Computed values

## Li4Sr3Ge2N6 (C2/m), n-type conduction
r²SCAN + spin-orbit coupling results
S at carrier concentration 1e+18 cm⁻³ and T = 600 K: -543 uV/K
S at carrier concentration 1e+19 cm⁻³ and T = 600 K: -352 uV/K
S at carrier concentration 1e+20 cm⁻³ and T = 600 K: -200 uV/K
S at carrier concentration 1e+21 cm⁻³ and T = 600 K: -76 uV/K

## Y2Rh3GaGe4 (P-4m2), Pb substituting for Ga (Pb_Ga), sublattice concentration 1/4
r2SCAN meta-GGA results
unit cell dimension a: 4.183 Å
lattice parameter c: 10.37 Å
average nearest-neighbor distance at the 4-coordinate dopant site: 2.740 Å
volume change per atom: 1.731 %